DFT results

According to r²SCAN, Ni6 Pb1 Y12 [Im-3, no. 204] has a magnetic moment at the Ni site of 0.09 Bohr magnetons. According to r²SCAN+rVV10, NH4CdCl3 [Pnma] has a pressure derivative of the band gap of 48.5 meV/GPa, a calculated bandgap volume deformation potential αV of -1.23 eV, a calculated direct-gap volume deformation potential aV of -1.61 eV and a K of 25.4 GPa.